DFT results

Zr13.8Hf8.2Ti8.2Ta2.6O67.1 glass | r2SCAN+rVV10 (remark: a learned potential made the glass) | high-frequency dielectric constant: 4.68 | static dielectric constant (electronic + ionic): 21.6